* LaRu2CP in Cmcm: SevenNet-0 (machine-learned potential) energy of formation -0.68 eV per atom
* P-6m2 WN(10-10) on P42/mnm ZnF2(110): r2SCAN+rVV10 (remark: this method failed a lab check: work of separation) work of separation 0.828 J/m²
* W0.881Mo0.119S2 in P63/mmc, random alloy: HSE06 computed band gap 1.56 eV
* Rh7Zn in Fm-3m: r2SCAN colour CIELAB (L*) 92, colour CIELAB (a*) 1, colour CIELAB (b*) 5, colour CIELAB (C*) 5
* Fr2AgInF6 in Fm-3m: r2SCAN energy above hull 0.0 meV/atom, density 6.81 g/cm³, formation energy with spin-orbit coupling -2.603 eV/atom
* gold monosulfide in C2/m, at 600 K: r2SCAN+rVV10 cubic forces at classical thermal displacements percent of harmonic 24, four phonon percent of heat carrying phonons scattering 29, tunnelling percent of conductivity 4
* LaCu2Zn2 in I4/mmm, +2% biaxial strain in the (110) plane: PBEsol lowest optical phonon at the zone centre (negative if imaginary) 88.96 cm⁻¹
* YPtSi2 in Immm: r2SCAN colour CIELAB (L*) 73, colour CIELAB (a*) -2, colour CIELAB (b*) 0.00, colour CIELAB (C*) 2